At the r²SCAN level, CsRbPbSnBi2 (P2_12_12_1) (temperature: 300) shows a lattice thermal conductivity in its best direction at 300 K by the Boltzmann equation in r2SCAN of 0.16 W/(m K), a mean lattice thermal conductivity with one isotope of each element at 300 K by the Boltzmann equation in r2SCAN of 0.14 W/(m K), a share of the heat-carrying phonons' scattering that is by four-phonon collisions at 300 K by the Boltzmann equation in r2SCAN of 19.0 %, a free path beyond which half of the heat is carried at 300 K by the Boltzmann equation in r2SCAN of 9.8 nm, a lattice thermal conductivity along a at 300 K by the Boltzmann equation in r2SCAN of 0.13 W/(m K) and a lattice thermal conductivity along b at 300 K by the Boltzmann equation in r2SCAN of 0.16 W/(m K).

According to r²SCAN, Ag2ZnSiTeS3 (Cm) has a lattice thermal conductivity in its best direction at 300 K by the Boltzmann equation in r2SCAN of 1.10 W/(m K).

At the r2SCAN+rVV10 level, Mg3VS4 (I4/mmm) (temperature: 300, grain: 20) (remark: without scattering by spins) shows a lattice thermal conductivity in its best direction at 300 K by the Boltzmann equation in r2SCAN of 21.09 W/(m K), a mean lattice thermal conductivity with one isotope of each element at 300 K by the Boltzmann equation in r2SCAN of 20.36 W/(m K), a lattice thermal conductivity along a at 300 K by the Boltzmann equation in r2SCAN of 21.09 W/(m K), a lattice thermal conductivity along b at 300 K by the Boltzmann equation in r2SCAN of 21.09 W/(m K) and a lattice thermal conductivity along c at 300 K by the Boltzmann equation in r2SCAN of 17.24 W/(m K).

At the r²SCAN level, cubic AlN (F-43m) (temperature: 300, grain: 20) shows a lattice thermal conductivity in its best direction at 300 K by the Boltzmann equation in r2SCAN of 312.65 W/(m K), a mean lattice thermal conductivity with one isotope of each element at 300 K by the Boltzmann equation in r2SCAN of 312.98 W/(m K), a share of the heat-carrying phonons' scattering that is by four-phonon collisions at 300 K by the Boltzmann equation in r2SCAN of 2.0 %, a free path beyond which half of the heat is carried at 300 K by the Boltzmann equation in r2SCAN of 169.9 nm, a lattice thermal conductivity along a at 300 K by the Boltzmann equation in r2SCAN of 312.65 W/(m K) and a lattice thermal conductivity along b at 300 K by the Boltzmann equation in r2SCAN of 312.65 W/(m K). Measurements on AlN (P63mc) find a thermal conductivity of 260 W/(m K) (ceramic, >99.8% purity).

At the r2SCAN+rVV10 level, Al2BiAs (I-42d) shows a lattice thermal conductivity in its best direction at 300 K by the Boltzmann equation in r2SCAN of 20.35 W/(m K).

According to r2SCAN+rVV10, SiTe (R3m) (temperature: 300) (remark: without scattering by electrons) has a lattice thermal conductivity in its best direction at 300 K by the Boltzmann equation in r2SCAN of 7.09 W/(m K), a mean lattice thermal conductivity with one isotope of each element at 300 K by the Boltzmann equation in r2SCAN of 6.59 W/(m K), a lattice thermal conductivity along a at 300 K by the Boltzmann equation in r2SCAN of 7.09 W/(m K), a lattice thermal conductivity along b at 300 K by the Boltzmann equation in r2SCAN of 7.09 W/(m K) and a lattice thermal conductivity along c at 300 K by the Boltzmann equation in r2SCAN of 5.16 W/(m K).

According to r²SCAN, PmCu2BS4 (I-42m) has a lattice thermal conductivity in its best direction at 300 K by the Boltzmann equation in r2SCAN of 2.64 W/(m K).

According to r²SCAN, MgCdO2 (R-3m) has a lattice thermal conductivity in its best direction at 300 K by the Boltzmann equation in r2SCAN of 9.05 W/(m K).

At the r²SCAN level, K2SiN2 (Ibam) (temperature: 300) shows a lattice thermal conductivity in its best direction at 300 K by the Boltzmann equation in r2SCAN of 18.02 W/(m K), a mean lattice thermal conductivity with one isotope of each element at 300 K by the Boltzmann equation in r2SCAN of 7.31 W/(m K), a share of the heat-carrying phonons' scattering that is by four-phonon collisions at 300 K by the Boltzmann equation in r2SCAN of 9.8 %, a free path beyond which half of the heat is carried at 300 K by the Boltzmann equation in r2SCAN of 11.6 nm, a lattice thermal conductivity along a at 300 K by the Boltzmann equation in r2SCAN of 1.45 W/(m K) and a lattice thermal conductivity along b at 300 K by the Boltzmann equation in r2SCAN of 1.24 W/(m K).

At the r²SCAN level, Ba8In8O19 (Cm) shows a lattice thermal conductivity in its best direction at 300 K by the Boltzmann equation in r2SCAN of 2.16 W/(m K).

According to r²SCAN, PdGe2O6 (P-31m) (temperature: 300) has a lattice thermal conductivity in its best direction at 300 K by the Boltzmann equation in r2SCAN of 39.59 W/(m K), a mean lattice thermal conductivity with one isotope of each element at 300 K by the Boltzmann equation in r2SCAN of 39.73 W/(m K), a share of the heat-carrying phonons' scattering that is by four-phonon collisions at 300 K by the Boltzmann equation in r2SCAN of 1.7 %, a free path beyond which half of the heat is carried at 300 K by the Boltzmann equation in r2SCAN of 99.5 nm, a lattice thermal conductivity along a at 300 K by the Boltzmann equation in r2SCAN of 36.82 W/(m K) and a lattice thermal conductivity along b at 300 K by the Boltzmann equation in r2SCAN of 36.82 W/(m K).

At the r²SCAN level, SrCa2O3 (P-3m1) shows a lattice thermal conductivity in its best direction at 300 K by the Boltzmann equation in r2SCAN of 9.52 W/(m K).

According to r2SCAN+rVV10, Mg3SeS2 (Cc) has a lattice thermal conductivity in its best direction at 300 K by the Boltzmann equation in r2SCAN of 13.98 W/(m K).

At the r2SCAN+rVV10 level, AlSi2P (R3m) (temperature: 300, grain: 20) shows a lattice thermal conductivity in its best direction at 300 K by the Boltzmann equation in r2SCAN of 98.45 W/(m K), a mean lattice thermal conductivity with one isotope of each element at 300 K by the Boltzmann equation in r2SCAN of 97.26 W/(m K), a share of the heat-carrying phonons' scattering that is by four-phonon collisions at 300 K by the Boltzmann equation in r2SCAN of 7.5 %, a free path beyond which half of the heat is carried at 300 K by the Boltzmann equation in r2SCAN of 233.4 nm, a lattice thermal conductivity along a at 300 K by the Boltzmann equation in r2SCAN of 98.45 W/(m K) and a lattice thermal conductivity along b at 300 K by the Boltzmann equation in r2SCAN of 98.45 W/(m K).

At the r2SCAN+rVV10 level, Au6Sn7Si3P12 (C2) shows a lattice thermal conductivity in its best direction at 300 K by the Boltzmann equation in r2SCAN of 0.38 W/(m K).

According to r²SCAN, monoclinic Li2TiO3 has a lattice thermal conductivity in its best direction at 300 K by the Boltzmann equation in r2SCAN of 3.48 W/(m K).

According to r2SCAN+rVV10, PbPo (Fm-3m) has a lattice thermal conductivity in its best direction at 300 K by the Boltzmann equation in r2SCAN of 1.77 W/(m K) and a rise in the lattice thermal conductivity in r2SCAN with dispersion forces at 300 K with one isotope of each element of 0.02 %.

At the r²SCAN level, BeCdSn2P4 (I-4) shows a lattice thermal conductivity in its best direction at 300 K by the Boltzmann equation in r2SCAN of 18.55 W/(m K).

According to r²SCAN, CuMg2InS4 (Pmn2_1) (temperature: 300) has a lattice thermal conductivity in its best direction at 300 K by the Boltzmann equation in r2SCAN of 6.79 W/(m K), a mean lattice thermal conductivity with one isotope of each element at 300 K by the Boltzmann equation in r2SCAN of 6.28 W/(m K), a share of the heat-carrying phonons' scattering that is by four-phonon collisions at 300 K by the Boltzmann equation in r2SCAN of 12.9 %, a free path beyond which half of the heat is carried at 300 K by the Boltzmann equation in r2SCAN of 147.3 nm, a lattice thermal conductivity along a at 300 K by the Boltzmann equation in r2SCAN of 6.79 W/(m K) and a lattice thermal conductivity along b at 300 K by the Boltzmann equation in r2SCAN of 5.52 W/(m K).

At the r²SCAN level, zinc-blende GeC (F-43m) (temperature: 300) shows a lattice thermal conductivity in its best direction at 300 K by the Boltzmann equation in r2SCAN of 286.77 W/(m K), a mean lattice thermal conductivity with one isotope of each element at 300 K by the Boltzmann equation in r2SCAN of 1172.32 W/(m K), a share of the heat-carrying phonons' scattering that is by four-phonon collisions at 300 K by the Boltzmann equation in r2SCAN of 2.0 %, a free path beyond which half of the heat is carried at 300 K by the Boltzmann equation in r2SCAN of 436.2 nm, a lattice thermal conductivity along a at 300 K by the Boltzmann equation in r2SCAN of 286.77 W/(m K) and a lattice thermal conductivity along b at 300 K by the Boltzmann equation in r2SCAN of 286.77 W/(m K).

According to r²SCAN, NaMg2F5 (Cmcm) (temperature: 300) has a lattice thermal conductivity in its best direction at 300 K by the Boltzmann equation in r2SCAN of 3.18 W/(m K), a mean lattice thermal conductivity with one isotope of each element at 300 K by the Boltzmann equation in r2SCAN of 2.89 W/(m K), a share of the heat-carrying phonons' scattering that is by four-phonon collisions at 300 K by the Boltzmann equation in r2SCAN of 21.7 %, a free path beyond which half of the heat is carried at 300 K by the Boltzmann equation in r2SCAN of 6.2 nm, a lattice thermal conductivity along a at 300 K by the Boltzmann equation in r2SCAN of 3.18 W/(m K) and a lattice thermal conductivity along b at 300 K by the Boltzmann equation in r2SCAN of 2.70 W/(m K).

According to r²SCAN, Ba2YTaO6 (I4/m) has a lattice thermal conductivity in its best direction at 300 K by the Boltzmann equation in r2SCAN of 2.20 W/(m K).

At the r2SCAN+rVV10 level, CuTeSeBr (P2_1/c) (temperature: 300) shows a lattice thermal conductivity in its best direction at 300 K by the Boltzmann equation in r2SCAN of 1.58 W/(m K), a mean lattice thermal conductivity with one isotope of each element at 300 K by the Boltzmann equation in r2SCAN of 1.10 W/(m K), a share of the heat-carrying phonons' scattering that is by four-phonon collisions at 300 K by the Boltzmann equation in r2SCAN of 9.9 %, a free path beyond which half of the heat is carried at 300 K by the Boltzmann equation in r2SCAN of 23.8 nm, a lattice thermal conductivity along a at 300 K by the Boltzmann equation in r2SCAN of 1.58 W/(m K) and a lattice thermal conductivity along b at 300 K by the Boltzmann equation in r2SCAN of 1.12 W/(m K).

According to r²SCAN, Cu2Al2Se3S (C2) has a lattice thermal conductivity in its best direction at 300 K by the Boltzmann equation in r2SCAN of 6.06 W/(m K).